First-principles data

Crystal	Space group	Method	Result
Y6RhAl2	P-62m	r2SCAN meta-GGA	first-neighbor distance r(Y–Rh) 2.83 Å; first-neighbor distance r(Y–Al) 3.22 Å
CaPbSO$_6$	#149	r2SCAN meta-GGA	lowest q = 0 optical phonon frequency ν$_{opt}$ (minus sign if imaginary) 60.68 1/cm
Sr3AtO6	R-3	r2SCAN meta-GGA	At 6p electron count per atom (filled states) 1.8; DOS-weighted average of E − E$_F$ over occupied At 6p states -5.78 eV; O 2p electron count per atom (filled states) 5.1; DOS-weighted average of E − E$_F$ over occupied O 2p states -2.45 eV
Ba(BF$_4$)F	#38	r2SCAN meta-GGA	E$_{hull}$ 18 meV/atom; atomization energy per atom 5.44 eV atom⁻¹; density ρ 4.20 g/cm³
Mg$_{16}$Al$_{13}$	#217	r2SCAN meta-GGA	bulk modulus 54 GPa
Sc$_2$AuSe	#166	r2SCAN meta-GGA	free-carrier plasma energy without interband screening 3.73 eV; smallest principal Drude plasma energy ħω_p 3.56 eV; position of the lowest plasmon resonance 11.99 eV; solar absorptance of an opaque sample 51 %; visible light transmittance of a 10 nm film 39 %; hyperbolic window width 0.00 eV
AcRhSbO$_6$	#163	r2SCAN meta-GGA	Rh local moment 0.51 Bohr magnetons
MnO$_2$	#166	r²SCAN+U+rVV10	electron band mass 0.95 m_e